First-principles data

| Crystal | Space group | Method | Remark | Result |
|---|---|---|---|---|
| C4H8N6O2 | P21/c | r2SCAN+rVV10 | - | energy above hull 40 meV/atom; cohesive energy 4.62 eV/atom; density 1.72 g/cm³ |
| Rb3UPu2Se6 (rubidium uranium plutonium selenide) | C2/m | r2SCAN+rVV10 | - | energy above hull 0.0 meV/atom; cohesive energy 4.44 eV/atom; density 6.33 g/cm³; formation energy with spin-orbit coupling -1.739 eV/atom |
| CsRbPbF6 (cesium rubidium lead fluoride) | P312 | r2SCAN | - | energy above hull 53 meV/atom; cohesive energy 3.65 eV/atom; density 4.07 g/cm³; formation energy with spin-orbit coupling -2.561 eV/atom |
| SrLa2TiN4 | Cmcm | r2SCAN | - | energy above hull 99 meV/atom; cohesive energy 5.66 eV/atom; density 5.50 g/cm³ |
| Ba2GeO2Te2 | P2_1/m | r2SCAN+rVV10 | - | energy above hull 82 meV/atom; cohesive energy 4.72 eV/atom; density 5.80 g/cm³; formation energy with spin-orbit coupling -1.970 eV/atom |
| CdBe4Te5 (cadmium beryllium telluride) | I-4m2 | r2SCAN+rVV10 | - | energy above hull 34 meV/atom; cohesive energy 3.38 eV/atom; density 5.31 g/cm³; formation energy with spin-orbit coupling -0.428 eV/atom |
| Al2AgTe3Br | Cm | r2SCAN+rVV10 | - | energy above hull 43 meV/atom; cohesive energy 3.36 eV/atom; density 4.63 g/cm³; formation energy with spin-orbit coupling -0.548 eV/atom |
| CsK3Te2 | Pmc21 | r2SCAN+rVV10 | - | energy above hull 8 meV/atom; cohesive energy 2.65 eV/atom; density 3.29 g/cm³; formation energy with spin-orbit coupling -1.225 eV/atom |
| LuFe2O4 (lutetium iron oxide) | Pm | r2SCAN+U | - | energy above hull 27 meV/atom; density 7.46 g/cm³ |
| Ce2Ba3O5Cl2 | I4/mmm | r2SCAN+U | - | energy above hull 57 meV/atom; density 5.25 g/cm³ |
| Fr2LiPd3F12 | R-3m | r2SCAN | - | energy above hull 13 meV/atom; density 5.59 g/cm³; formation energy with spin-orbit coupling -2.077 eV/atom |
| intermetallic SrCa2Bi2 | P-3m1 | r2SCAN+rVV10 | - | energy above hull 0.0 meV/atom; cohesive energy 3.38 eV/atom; density 5.18 g/cm³; formation energy with spin-orbit coupling -1.065 eV/atom |
| Rb5KCl6 (rubidium potassium chloride) | C2/m | r2SCAN+rVV10 | - | energy above hull 7 meV/atom; cohesive energy 3.35 eV/atom; density 2.74 g/cm³ |
| 6H-Ru2SmBa3O9 | - | r2SCAN | 4f levels left out | energy above hull 0.0 meV/atom; density 6.71 g/cm³; net moment without 4f moments 0.00 μB per formula unit |
| FrH2PO2 | Pnma | r2SCAN | - | energy above hull 19 meV/atom; density 4.07 g/cm³; formation energy with spin-orbit coupling -1.411 eV/atom |
| LiCd2InS4 (lithium cadmium indium sulfide) | I-42m | r2SCAN | - | energy above hull 2 meV/atom; cohesive energy 3.21 eV/atom; density 4.09 g/cm³ |